DFT results

Calculations on Br1 H1 O1 Sn1 (C2/m) with r2SCAN+rVV10 yield a computed lowest direct energy gap with spin–orbit effects of 2.36 eV.
Calculations on Ag2 Mg2 O6 Te1 (C2/m) with DFT-r2SCAN yield a computed lowest direct energy gap with spin–orbit effects of 1.78 eV.